At the r2SCAN + SOC level, Ir$_2$Se$_3$ (iridium sesquiselenide) in R$\bar{3}$c (remark: The undoped crystal's own electrons and holes change the coefficient by 10 μV/K or more up to 10¹⁸ per cm³ at 600 K and up to 10¹⁹ at 900 K, and the second set's often at heavier doping and lower temperature too. Those values hang on the gap, and on giving electrons and holes the same relaxation time. r2SCAN usually makes a gap too narrow. HSE06 gives these bands a gap of 1.07 eV) shows a undoped conductivity over relaxation time (a, 300 K) of 6.1e-05 ×10¹⁸ per Ω m s, a undoped conductivity over relaxation time (a, 600 K) of 0.034 ×10¹⁸ per Ω m s, a undoped conductivity over relaxation time (a, 900 K) of 0.40 ×10¹⁸ per Ω m s, a undoped conductivity over relaxation time (c, 300 K) of 7.4e-05 ×10¹⁸ per Ω m s, a undoped conductivity over relaxation time (c, 600 K) of 0.043 ×10¹⁸ per Ω m s and a undoped conductivity over relaxation time (c, 900 K) of 0.54 ×10¹⁸ per Ω m s. According to r2SCAN+U, La2NiPdO6 in R-3 has a largest spin moment within a sphere of 1.61 μB. According to r2SCAN+U, K$_2$CoCl$_4$F$_2$ in C2/m has a hole mass (along b) of 0.99 m_e, a hole mass (along c) of 1.1 m_e and a hole mass (normal to the bc plane) of 25 m_e. At the r2SCAN+rVV10 level, Na$_2$HfTe$_2$S in C2/m shows a calculated least direct gap with spin-orbit coupling of 0.91 eV. At the r2SCAN meta-GGA level, the vanadium gold gallium carbide V$_4$AuGaC$_2$ in P$\bar{6}$m2 shows a phonon-limited resistivity at 300 K of 25.0 μΩ cm. According to r2SCAN+rVV10 with HSE06 band edges, F on O's site in SnB2O3F2 in P31m (remark: further charges may be stable) has a unpaired electrons (charge +1) of 0.00, a unpaired electrons (charge 0) of 1 and a unpaired electrons (charge -1) of 0.00. According to r2SCAN meta-GGA, AgScHfS4 in Imma (at 600 K) has a lattice thermal conductivity of 1.4 W/(m K), an isotopically pure lattice thermal conductivity of 1.4 W/(m K), a lattice thermal conductivity in 100 nm grains of 1.1 W/(m K), a lattice thermal diffusivity of 0.73 mm²/s, an isochoric heat capacity of 1.85 MJ/(m³ K) and a heat capacity weighted anharmonic linewidth percent of frequency of 5.5. At the HSE06 hybrid DFT level, LiScPdSn in F-43m shows a calculated band gap of 0.60 eV.